crystal  space group  system  method  remark  result  experiment
Au(001) on HfO2(001) (baddeleyite structure)  -  -  r2SCAN+rVV10  -  equilibrium interface separation d<sub>eq</sub> 2.05 Å  -
glaserite-type MoTl<sub>2</sub>O<sub>4</sub>  P-3m1  -  r²SCAN  -  theoretical bandgap 3.4 eV  -
tetragonal PdSe  P4<sub>2</sub>/mbc  -  r2SCAN with spin–orbit coupling  -  r2SCAN E<sub>g</sub> w/ SOC 0.32 eV  PdSe (B34, P42/m): band gap = 0.2 eV (polycrystal, thermal gap, n-type)
cubic SnIrTi<sub>6</sub>  Pm-3  -  r²SCAN  -  absolute local spin moment on Ti including SOC 0.16 μ_B  -
C22H18F4I2N2S2  P-1  -  r2SCAN+rVV10  -  nitrogen electric field gradient (V<sub>zz</sub>) -5.42 ×10²¹ V/m²; N quadrupolar asymmetry parameter η<sub>Q</sub> 0.41; magnitude of e²qQ/h at the N site 2.68 MHz; highest-frequency N NQR line 2.28 MHz; sulfur electric field gradient (V<sub>zz</sub>) -18.1 ×10²¹ V/m²; S quadrupolar asymmetry parameter η<sub>Q</sub> 0.97  -
rhombohedral EuZrB<sub>2</sub>O<sub>6</sub>  R-3  -  r2SCAN with spin–orbit coupling  -  μ<sub>orb</sub> of Zr (spins ∥ c) -0.002 μ_B; μ<sub>orb</sub> of Zr (spins ∥ a) -0.002 μ_B  -
monoclinic PbCa<sub>2</sub>SrCl<sub>8</sub>  P2/m  -  r2SCAN shifted to the HSE06 gap with spin–orbit coupling  -  principal refractive index at 589 nm (axis inclined 25° to c) 1.79; real part of the refractive index at 589 nm with the electric field 24° off the a axis 1.80; refractive index for 589 nm light polarised parallel to the b-axis 1.82  -
triclinic SrBa<sub>3</sub>Sb<sub>2</sub>O<sub>9</sub>  P-1  K<sub>Ba</sub> defect, site 2i at 0.36 0.68 0.6  r2SCAN with HSE06 band edges  further charges may be stable  ZPL position for electron capture by a center of charge 0 3.93 eV; relaxation energy E<sub>rel</sub> (electron capture, initial charge 0) 1.61 eV; avg. phonon energy (e⁻ capture at q = 0) 52 meV; classical NMP barrier (e⁻ capture, initial charge state 0) 0.83 eV; emission peak energy for radiative electron capture in charge state 0 2.32 eV; emission FWHM at 300 K for electron capture in charge state 0 0.78 eV  -
Hf4Ga3Si5  Cm  -  HSE06  -  formation energy -0.5 eV atom⁻¹  -
MgSeO3  Pnma  electrons  r2SCAN with spin–orbit coupling  -  (S²σ/τ)_max at T = 300 K 13 ×10¹⁰ W/(m K² s); (S²σ/τ)_max at T = 600 K 30 ×10¹⁰ W/(m K² s); (S²σ/τ)_max at T = 900 K 44 ×10¹⁰ W/(m K² s)  -
Rb3LiCa2F9  P-3m1  -  HSE06  -  largest absolute integrated magnetization in any F atomic sphere 0.17 μ_B  -
Cs4Bi2S5  Cm  -  r2SCAN+rVV10  -  energy above the ground-state hull 58 meV atom⁻¹; E<sub>coh</sub> 3.17 eV atom⁻¹; density 4.34 g/cm^3; formation energy with SOC -0.983 eV atom⁻¹  -
hexagonal PbIrZr  P-62m  -  GGA-PBEsol  without LO-TO splitting  highest-frequency Γ mode without LO–TO splitting 184 cm-1  -
monoclinic LiSeO<sub>3</sub>F  C2/m  -  r2SCAN+D3(BJ)  -  cell parameter a 8.935 Å; lattice parameter b 7.653 Å; density 3.152 g/cm^3; mean distance to the closest neighbouring atom 1.676 Å; angle between the a and c axes of the conventional cell 93.21 degrees; average distance from Se to its 4 nearest neighbors 1.639 Å  -
ZnSc6Se3S2  C2/m  -  r²SCAN  -  unscreened Drude plasma frequency ħω_p 3.29 eV; lowest principal unscreened plasma frequency 2.97 eV; energy of the lowest plasmon mode 18.28 eV; plasmonic quality factor −ε<sub>1</sub>/ε<sub>2</sub> at 633 nm 0.24; α<sub>s</sub> (opaque sample) 51 %; light transmittance τ<sub>v</sub> of a 10 nm layer 47 %  -
monoclinic ZnCa<sub>2</sub>SbP  P2<sub>1</sub>/m  -  r2SCAN+rVV10  -  elastic constant C<sub>46</sub> 1.3 GPa  -
ThPtAs  P3m1  -  r²SCAN  -  unscreened Drude plasma frequency ħω_p 3.52 eV; lowest principal unscreened plasma frequency 2.89 eV; energy of the lowest plasmon mode 0.98 eV; interband threshold energy E<sub>ib</sub> 0.97 eV; width Δ(ħω) of the transparency band above the plasmon 0.00 eV; α<sub>s</sub> (opaque sample) 54 %  -
Ni6RhCu  Fmmm  -  r²SCAN  -  Rh local moment 0.74 μ_B; Cu local moment 0.06 μ_B  -
tetragonal TaHfSi  I4/mmm  -  r²SCAN  -  per-atom electron population of the occupied Hf(5d) states 3.1; band center ε_5d − E<sub>F</sub> of occupied Hf states -2.11 eV; per-atom electron population of the occupied Ta(5d) states 4.1; band center ε_5d − E<sub>F</sub> of occupied Ta states -2.34 eV; per-atom electron population of the occupied Si(3p) states 3.0; band center ε_3p − E<sub>F</sub> of occupied Si states -3.24 eV  -
Be(0001) on Y-ended YB2(0001) (aluminium diboride structure)  -  -  r2SCAN+rVV10  -  work of interfacial separation per unit area 3.16 J m-2; interfacial work of adhesion (bounded above by 2γ of the metal) 3.16 J m-2; equilibrium interface separation d<sub>eq</sub> 2.57 Å  -
Li<sub>3</sub>P(0001)/YOF(0001) heterojunction  -  -  r2SCAN+rVV10 with HSE06 band edges  -  valence band offset of the film with respect to the substrate 4.06 eV; conduction band offset of the film with respect to the substrate -1.31 eV  -
monoclinic SnBi<sub>2</sub>S<sub>4</sub>  C2/m  -  r2SCAN+rVV10  elastically unstable  elastic constant C<sub>46</sub> 9.6 GPa  -
tetragonal Ga<sub>2</sub>TeSe<sub>2</sub>  I4<sub>1</sub>md  holes  HSE06 with spin–orbit coupling  -  Seebeck coefficient at 300 K and a carrier concentration of 1e+18 cm⁻³ 415 μV/K; Seebeck coefficient at 300 K and a carrier concentration of 1e+19 cm⁻³ 227 μV/K; Seebeck coefficient at 300 K and a carrier concentration of 1e+20 cm⁻³ 96 μV/K; Seebeck coefficient at 300 K and a carrier concentration of 1e+21 cm⁻³ 57 μV/K  -
monoclinic C<sub>6</sub>H<sub>18</sub>I<sub>6</sub>N<sub>2</sub>Pb  P2<sub>1</sub>/c  -  r2SCAN+rVV10  -  per-atom electron population of the occupied Pb(6p) states 1.6; VBM-referenced center of mass of the occupied Pb 6p partial DOS -3.19 eV; per-atom electron population of the occupied C(2p) states 3.0; VBM-referenced center of mass of the occupied C 2p partial DOS -5.51 eV; per-atom electron population of the occupied I(5p) states 5.3; VBM-referenced center of mass of the occupied I 5p partial DOS -1.30 eV  -
tetragonal ZnCuZr<sub>4</sub>  I422  -  r²SCAN  -  zirconium electric field gradient (V<sub>zz</sub>) 8.07 ×10²¹ V/m²; Zr quadrupolar asymmetry parameter η<sub>Q</sub> 1; magnitude of e²qQ/h at the Zr site 34.3 MHz; highest-frequency Zr NQR line 9.09 MHz; copper electric field gradient (V<sub>zz</sub>) 3.21 ×10²¹ V/m²; Cu quadrupolar asymmetry parameter η<sub>Q</sub> 0.00  -
beta-Er<sub>2</sub>Si<sub>2</sub>O<sub>7</sub>  -  -  r²SCAN  -  bulk modulus K 157 GPa  -
HgIn4I2Br2  C2/m  -  r2SCAN+rVV10  -  distance between the nearest indium and bromine atoms 2.98 Å; distance between the nearest mercury and indium atoms 3.08 Å; distance between the nearest indium and iodine atoms 3.22 Å  -
V(110)/Y<sub>2</sub>SiO<sub>5</sub>(−111) interface  -  -  r2SCAN+rVV10 with HSE06 band edges  -  n-type barrier height 1.54 eV  -
HfPd2Au4  C2/m  -  r²SCAN  -  reflection dip wavelength λ<sub>dip</sub> 410 nm; R<sub>min</sub> at the reflectivity dip 48 %  -
orthorhombic MoW<sub>2</sub>Nb<sub>2</sub> (010)  Fmm2  4.5 Å film  HSE06  -  theoretical bandgap 0.0 eV  -
monoclinic CuV<sub>2</sub>  P2<sub>1</sub>/m  -  HSE06  -  DOS near E<sub>F</sub> (about ±0.2 eV) 0.597 states/eV per atom  -
monoclinic AlLaO<sub>3</sub>  C2/c  -  r²SCAN  -  density 4.80 g/cm^3; E<sub>hull</sub> (compound itself excluded from the hull) 49 meV atom⁻¹; E<sub>coh</sub> 6.78 eV atom⁻¹  AlLaO3 (perovskite, R-3c): density = 6.532 g/cm³ (from unit-cell volume)